First-principles data

According to EAM (force field), Pt2Al in Pnma (remark: doubtful: it relaxed to a cell whose proportions differ from the given one's by over 8%) has a volume of the unit cell of 180.3 Å³ and a number of formula units Z of 4. According to r²SCAN, Hf6NS in R-3 has a volume of the conventional unit cell (hexagonal axes) of 457.0 Å³ and a number of formula units Z of 3. According to PET-OMAD-S (machine-learned potential), K in Im-3m has a unit cell volume (2 atoms) of 141.0 Å³ and a volume per atom of 70.49 Å³. At the HISS level, AsAu$_{2}$Ca$_{4}$P in No. 10 shows a unit cell volume of 223.8 Å³, a number of atoms in the cell of 8 and a volume per atom of 27.97 Å³. According to r²SCAN, Pt$_{4}$Rh$_{5}$Zn in No. 47 has a cell volume (10 atoms) of 143.2 Å³. According to BEEF-vdW, LiRhSiZr in No. 216 has a cell volume V of 237.2 Å³, a number of atoms in the cell of 16 and a volume per atom of 14.83 Å³. At the r²SCAN level, Al$_{4}$As$_{8}$B$_{3}$Ga in No. 8 shows a volume of the unit cell (Z = 2) of 619.0 Å³. At the HSE level, Si3C2Sn in Cm shows a unit-cell volume of 187.5 Å³ and a number of atoms in the cell of 12.